Calculated properties

formula & space group & case & theory & result & experiment \\
\hline
SrAcAl$_{3}$O$_{7}$ (strontium actinium aluminum oxide) & Cmm2, orthorhombic & - & DFT (r2SCAN) & vibrational entropy at 50 K 17 J/(mol K); vibrational entropy at 100 K 59 J/(mol K); vibrational entropy at 200 K 146 J/(mol K); vibrational entropy at 298 K 223 J/(mol K); vibrational entropy at 600 K 395 J/(mol K); vibrational entropy at 1000 K 539 J/(mol K) & - \\
Ti$_{4}$FeZn intermetallic & P4/mmm, tetragonal & - & DFT (r2SCAN) & distance to the convex hull 20 meV atom⁻¹; cohesive energy of the solid 4.29 eV per atom; D(E$_{F}$) 0.59 per eV per atom; band value of the electronic specific heat coefficient 8.40 mJ/(mol K²); density 5.75 g/cc & - \\
RbNaTiO$_{3}$ (rubidium sodium titanium oxide) & C2/c, monoclinic & - & DFT (r2SCAN) & vibrational entropy at 50 K 14.4 J/(mol K); vibrational entropy at 100 K 43.8 J/(mol K); vibrational entropy at 200 K 99.0 J/(mol K); vibrational entropy at 298 K 143.4 J/(mol K); vibrational entropy at 600 K 235.8 J/(mol K); vibrational entropy at 1000 K 309.0 J/(mol K) & - \\
CePdH$_{4}$ (cerium palladium hydride) & Cmcm, orthorhombic & - & DFT (r2SCAN) & distance to the convex hull 0.0 meV atom⁻¹; cohesive energy of the solid 3.43 eV per atom; D(E$_{F}$) 0.17 per eV per atom; band value of the electronic specific heat coefficient 2.40 mJ/(mol K²); density 6.72 g/cc & - \\
PbLu$_{2}$S$_{4}$ (lead lutetium sulfide) & Pnma, orthorhombic & element: Pb & r2SCAN, harmonic & ratio of the frequencies just above and just below the lowest phonon gap in r2SCAN (1 for a gapless spectrum) 1.02; zero-point energy (r2SCAN) 30.7 meV atom⁻¹; phonon entropy at 298 K calculated with r2SCAN 256.2 J/(mol K); lead phonon band centre ω$_{av}$ (r2SCAN) 50 cm^-1; ⟨F⟩_Pb (r²SCAN) 41 N/m; one-dimensional root-mean-square displacement of lead at 0 K from r2SCAN 0.045 Å & - \\
La$_{2}$RhAg intermetallic & R3m, rhombohedral & - & DFT (r2SCAN) & distance to the convex hull 65 meV atom⁻¹; cohesive energy of the solid 4.54 eV per atom; D(E$_{F}$) 0.48 per eV per atom; band value of the electronic specific heat coefficient 4.56 mJ/(mol K²); density 7.07 g/cc & - \\
Sc$_{3}$CoPt$_{2}$ intermetallic & P4/mmm, tetragonal & - & PBEsol+DMFT & γ 11.988 mJ/(mol K²) & - \\
V$_{2}$Al$_{3}$ intermetallic & C2/m, monoclinic & - & PBEsol+DMFT & γ 5.530 mJ/(mol K²) & - \\
HfZn$_{16}$ intermetallic & Cmcm, orthorhombic & - & DFT (r2SCAN) & distance to the convex hull 6 meV atom⁻¹; cohesive energy of the solid 1.83 eV per atom; D(E$_{F}$) 0.22 per eV per atom; band value of the electronic specific heat coefficient 8.7 mJ/(mol K²); density 8.08 g/cc; ΔH$_{f}$ (incl. SOC) -0.074 eV per atom & - \\
BaLaCuO$_{4}$ (barium lanthanum copper oxide) & I4mm, tetragonal & - & DFT (r2SCAN) & constant-volume heat capacity at 50 K 30.1 J/(mol K); constant-volume heat capacity at 100 K 74.9 J/(mol K); constant-volume heat capacity at 200 K 128.1 J/(mol K); constant-volume heat capacity at 298 K 149.1 J/(mol K); constant-volume heat capacity at 600 K 167.3 J/(mol K); constant-volume heat capacity at 1000 K 172.2 J/(mol K) & - \\
ScZrNiZn intermetallic & P4mm, tetragonal & - & PBEsol+DMFT & γ 6.232 mJ/(mol K²) & - \\
anticotunnite Mg$_{2}$Si & - & - & DFT (r2SCAN) & crystal density (300 K) 2.13 g/cc; B$_{static}$ 59 GPa; bulk modulus at 0 K 58 GPa; bulk modulus at 300 K 56 GPa; constant-pressure heat capacity at 300 K 70.5 J/(mol K); specific heat (300 K) 0.920 J g⁻¹ K⁻¹ & Mg2Si (Fm-3m): bulk modulus 57 GPa, heat capacity 67.9 J/(mol K) (298 K); Mg2Si (antifluorite, Fm-3m): density 1.99 g/cm³ \\
AsNV$_{3}$ & Cmcm, orthorhombic & - & DFT (r2SCAN) & distance to the convex hull 61 meV atom⁻¹; cohesive energy of the solid 5.19 eV per atom; D(E$_{F}$) 0.60 per eV per atom; band value of the electronic specific heat coefficient 7.05 mJ/(mol K²); density 6.62 g/cc & - \\
CaLa$_{2}$In$_{3}$ intermetallic & P$\bar{3}$m1, trigonal & - & DFT (r2SCAN) & distance to the convex hull 11 meV atom⁻¹; cohesive energy of the solid 3.48 eV per atom; D(E$_{F}$) 0.58 per eV per atom; band value of the electronic specific heat coefficient 8.16 mJ/(mol K²); density 6.06 g/cc & - \\
LaV$_{2}$Al$_{20}$ intermetallic & Fd$\bar{3}$m, cubic & - & DFT (r2SCAN) & vibrational entropy at 50 K 28 J/(mol K); vibrational entropy at 100 K 138 J/(mol K); vibrational entropy at 200 K 384 J/(mol K); vibrational entropy at 298 K 577 J/(mol K); vibrational entropy at 600 K 952 J/(mol K); vibrational entropy at 1000 K 1240 J/(mol K) & - \\
AlCdPS & R3m, rhombohedral & - & DFT (r2SCAN) & minimum optical phonon frequency ω$_{min}$ at the Γ point (imaginary modes negative) 71.71 cm^-1; α$_{V}$/3 (300 K) 4.471 ppm/K; overall Grueneisen parameter (T = 300 K) 0.626; heat capacity at constant pressure (300 K) 87.48 J/(mol K); entropy at 298.15 K 110.12 J/(mol K) & - \\